Calculated properties

Formula, Symmetry, System, Theory, Remark, Result
C18H14Cl2PdSe2, P-1, -, r²SCAN+rVV10, -, energy above hull 177 meV/atom; cohesive energy 4.99 eV/atom; density 2.24 g/cm³
Au2Pd3Y, Cmmm, -, DFT-r2SCAN, -, resistivity times mean free path along worst axis 27.9 ×10⁻¹⁶ Ω m²
NbS2Br2, P-1, at 600 K, r²SCAN+rVV10, -, frequency below which heat is carried (50%) 43 cm-1; frequency below which heat is carried (90%) 96 cm-1
Pa3LaN6, P21/m, -, r²SCAN shifted to the HSE06 gap, -, refractive index at 589 nm (at 9° from c) 3.21; refractive index at 589 nm (along b) 3.30; refractive index at 589 nm (nearly perpendicular to the bc plane) 3.36
NiMg2O3, Immm, "(010) slab, terminated by NiMg2O3 over NiMg2O3, from the bulk band edges", r²SCAN+U, -, surface ionization energy 5.08 eV
Zn2AuPd, Pmma, -, DFT-r2SCAN, -, mean Bader basin volume (Pd) 17.0 Å³; mean Bader basin volume (Au) 19.7 Å³; mean Bader basin volume (Zn) 11.3 Å³
"amorphous O-Al (40 at.% Al, balance O)", -, "point defect Mn_{Al}, mean over sites, Fermi level at the valence band's top, against δ-Mn and fcc Al", DFT-r2SCAN, the same calculation in HSE06 failed its lab check; a learned potential made the glass, formation energy (charge +2) 3.02 eV; formation energy (charge +1) 2.55 eV; formation energy (charge 0) 3.46 eV; formation energy (charge -1) 6.04 eV
BiAuSr2, Fm-3m, -, r²SCAN shifted to the HSE06 gap+SOC, -, direct absorption at 589 nm 65 per μm; efficiency of an ideal solar cell 0.5 μm thick by direct absorption 6.0 %